DFT results

trigonal La2SiCl2 (No. 164) by r2SCAN+rVV10 => ΔH_f -1.9 eV per atom
rhombohedral NiSc2SiO6 (No. 148) by r2SCAN meta-GGA (remark: doubtful) => m_e* 4.72 m₀
Na4SrSi3O9 (R32) by HSE06 hybrid DFT => computed electronic band gap 6.0 eV
orthorhombic calcium tin selenide (CaSn2Se4) (No. 63) by r2SCAN+rVV10 => mean atomic volume 26 Å³/atom
orthorhombic strontium indium gallium sulfide (Sr2InGaS5) (No. 36) by r2SCAN meta-GGA => static ε_r 15
monoclinic SnSbTe3 (No. 11), Mössbauer signal from 121Sb nuclei by r2SCAN+rVV10 => chemical isomer shift of antimony with respect to InSb -5.62 mm/s, signed quadrupole coupling constant (QCC) of Sb 0.72 mm/s, V_zz(Sb) -1.64 ×10²¹ V/m², antimony electric field gradient (EFG) asymmetry parameter 0.03
tetragonal intermetallic Y2ZnGa2 (No. 127) by r2SCAN meta-GGA => V_zz(Ga) -10.3 ×10²¹ V/m², gallium electric field gradient (EFG) asymmetry parameter 0.41, absolute value of eQV_zz/h at the gallium nucleus 42.6 MHz, highest-frequency Ga NQR line 21.9 MHz
triclinic C16H20CoO10 (No. 2) by r2SCAN+rVV10 shifted to the HSE06 gap => refractive index at 589 nm in a direction 48° from the a axis 1.50, principal refractive index at 589 nm (34° from b) 1.78, n(589 nm) at 39° from c 1.91
trigonal intermetallic Fr3RbNa2Bi2 (No. 156) by HSE06 hybrid DFT => computed electronic band gap 0.3 eV
ZnTa2O6 (Pbcn), Zn vacancy, in the growth that favours it most by r2SCAN with HSE06 band edges => charge-state +4 formation energy (E_F at the VB maximum) 0.44 eV, charge-state +3 formation energy (E_F at the VB maximum) 0.08 eV, charge-state +1 formation energy (E_F at the VB maximum) 2.80 eV, charge-state 0 formation energy (E_F at the VB maximum) 4.41 eV, charge-state -2 formation energy (E_F at the VB maximum) 6.01 eV
In(TeO3)Cl (P21/c) by r2SCAN+rVV10 and r2SCAN => electron Fröhlich coupling constant 3.07, stabilisation energy of the electron polaron 142 meV, Fröhlich electron-phonon coupling parameter for holes 6.22, mean energy of the longitudinal polar phonons 44 meV
Li3In(BO3)2 (P21/c) by r2SCAN meta-GGA => C44 39.4 GPa, C55 46.9 GPa, C66 55.4 GPa, C15 -27.0 GPa, C25 -9.8 GPa, C35 -2.0 GPa
monoclinic rubidium iron protactinium oxide (RbFePaO5) (No. 15) by r2SCAN+U shifted to the HSE06 gap => n(589 nm) at 7° from c 2.03, refractive index for 589 nm light polarised parallel to the b-axis 2.79, refractive index nearly perpendicular to (100) at a wavelength of 589 nm 2.82
rhombohedral zinc chromium oxide (ZnCrO3) (No. 148) by DFT (PBEsol) => frequency of the lowest Γ-point optical mode (negative values denote imaginary frequencies) 119.8 1/cm
tetragonal intermetallic CrFe8 (No. 139) by r2SCAN meta-GGA => unscreened free-carrier plasma energy ħω_p 4.67 eV, unscreened plasma energy (minimum over polarisation directions) 4.56 eV, lowest volume plasmon energy E_p 9.10 eV, Q_LSP (−ε′/ε″) at 633 nm 0.02, solar-weighted absorptance of an optically thick sample 38 %, luminous transmittance of a 10 nm thick film 18 %
orthorhombic titanium palladium silicide (TiPdSi) (No. 62) by r2SCAN + spin-orbit coupling (remark: The undoped crystal's own electrons and holes change the coefficient by 10 μV/K or more up to 10²¹ per cm³ at 300 K, up to 10²¹ at 600 K and up to 10²¹ at 900 K, and the second set's often at heavier doping and lower temperature too. Those values hang on the overlap, and on giving electrons and holes the same relaxation time. HSE06 gives these bands no gap) => Seebeck coefficient S_c of the undoped material at 300 K 47 μV/K, Seebeck coefficient S_c of the undoped material at 600 K 24 μV/K, Seebeck coefficient S_c of the undoped material at 900 K -2 μV/K
tetragonal YPtPO (No. 129) by AM05 => computed electronic band gap 0.0 eV
AgGa(SeO4)2 (C2/m) by r2SCAN meta-GGA => r²SCAN energy gap without spin-orbit interaction 1.83 eV
hexagonal vanadium zinc carbide (V4ZnC3) (No. 194) by r2SCAN meta-GGA => real relative permittivity (n² − k²) at 633 nm -2.5, imaginary part of the dielectric function at 633 nm 25
triclinic magnesium vanadium oxide (MgVO3) (No. 2) by r2SCAN+U => largest atomic magnetic moment 0.74 Bohr magnetons, spontaneous magnetization 0.00 T, E(lowest non-FM order) − E(FM) -4 meV per magnetic atom
triclinic AgBSe2 (No. 2) by r2SCAN+rVV10 => ΔH_f 0.0 eV per atom
monoclinic intermetallic NbNi2Pt8 (No. 12) by r2SCAN meta-GGA => spontaneous magnetization 0.20 T, spin polarization of the density of states at the Fermi level -21 %
trigonal cesium magnesium nickel chloride (Cs2MgNiCl6) (No. 164) by r2SCAN+U+rVV10 => mean atomic volume 27 Å³/atom
triclinic C8H26Br6O4S4Te (No. 2) by r2SCAN+rVV10 => shear modulus 5.5 GPa, Young's modulus (Y) 14.2 GPa, ν 0.28, ρ_calc 2.45 g/cm3, bulk modulus of elasticity 10.7 GPa, universal anisotropy 0.45